Calculated properties

Y2In2GaN5 [R-3m]; PET-OMAD-S (machine-learned potential); C44 62.05 GPa; Poisson's ratio (Voigt–Reuss–Hill average) 0.351; polycrystalline longitudinal sound velocity 5.773 km s⁻¹; transverse wave speed cT in a polycrystalline solid 2.763 km s⁻¹; elastic-constant Debye temperature TD 397.8 K
KNaPH [P3m1]; MACE-MPA-0 (machine-learned potential); C44 5.36 GPa; Poisson's ratio (Voigt–Reuss–Hill average) 0.302; polycrystalline longitudinal sound velocity 4.350 km s⁻¹; transverse wave speed cT in a polycrystalline solid 2.317 km s⁻¹; elastic-constant Debye temperature TD 271.3 K
Ni2Cu3Al3 [P-62m]; EAM (force field); C44 37.89 GPa; Poisson's ratio (Voigt–Reuss–Hill average) 0.411; polycrystalline longitudinal sound velocity 4.388 km s⁻¹; transverse wave speed cT in a polycrystalline solid 1.707 km s⁻¹; elastic-constant Debye temperature TD 239.2 K
AlMo4 [I4/m]; PET-MAD-S 1.6 (machine-learned potential); C44 97.09 GPa; Poisson's ratio (Voigt–Reuss–Hill average) 0.275; polycrystalline longitudinal sound velocity 6.080 km s⁻¹; transverse wave speed cT in a polycrystalline solid 3.388 km s⁻¹; elastic-constant Debye temperature TD 450.6 K
Sc2In3Ga3N8 [P3m1]; PET-OMAD-S (machine-learned potential); C44 52.49 GPa; Poisson's ratio (Voigt–Reuss–Hill average) 0.322; polycrystalline longitudinal sound velocity 6.282 km s⁻¹; transverse wave speed cT in a polycrystalline solid 3.217 km s⁻¹; elastic-constant Debye temperature TD 449.3 K
famatinite-type In0.75Ga0.25As [I-42m]; BEEF-vdW; C44 35.20 GPa; Poisson's ratio (Voigt–Reuss–Hill average) 0.264; Vickers hardness predicted by an empirical model 4.061 GPa; polycrystalline longitudinal sound velocity 4.023 km s⁻¹; transverse wave speed cT in a polycrystalline solid 2.278 km s⁻¹; elastic-constant Debye temperature TD 246.7 K
Ti5Re3 [P4/mmm]; PET-MAD-S 1.6 (machine-learned potential); C44 55.98 GPa; Poisson's ratio (Voigt–Reuss–Hill average) 0.323; polycrystalline longitudinal sound velocity 4.681 km s⁻¹; transverse wave speed cT in a polycrystalline solid 2.396 km s⁻¹; elastic-constant Debye temperature TD 319.2 K
BaPt3Cu2 [P6/mmm]; MACE-MPA-0 (machine-learned potential); C44 47.99 GPa; Poisson's ratio (Voigt–Reuss–Hill average) 0.310; polycrystalline longitudinal sound velocity 3.794 km s⁻¹; transverse wave speed cT in a polycrystalline solid 1.991 km s⁻¹; elastic-constant Debye temperature TD 250.4 K
Sc3Al [Pm-3m], at the lattice parameters of Sc3Sn; DFT-r2SCAN; C44 48.69 GPa; Poisson's ratio (Voigt–Reuss–Hill average) 0.203; polycrystalline longitudinal sound velocity 5.997 km s⁻¹; transverse wave speed cT in a polycrystalline solid 3.660 km s⁻¹; elastic-constant Debye temperature TD 423.6 K
TiNi2Ge2 [I4/mmm]; MACE-MPA-0 (machine-learned potential); C44 69.91 GPa; highest Gamma-point phonon wavenumber of the calculated cell 305.5 cm^-1; Poisson's ratio (Voigt–Reuss–Hill average) 0.346; polycrystalline longitudinal sound velocity 5.814 km s⁻¹; transverse wave speed cT in a polycrystalline solid 2.821 km s⁻¹; elastic-constant Debye temperature TD 390.3 K
HfMoInN [P-3m1]; MACE-MPA-0 (machine-learned potential); C44 61.59 GPa; Poisson's ratio (Voigt–Reuss–Hill average) 0.297; polycrystalline longitudinal sound velocity 4.539 km s⁻¹; transverse wave speed cT in a polycrystalline solid 2.440 km s⁻¹; elastic-constant Debye temperature TD 321.8 K
CsNS3 [R3m]; PET-MAD-S 1.6 (machine-learned potential); C44 4.64 GPa; Poisson's ratio (Voigt–Reuss–Hill average) 0.261; polycrystalline longitudinal sound velocity 2.572 km s⁻¹; transverse wave speed cT in a polycrystalline solid 1.463 km s⁻¹; elastic-constant Debye temperature TD 157.1 K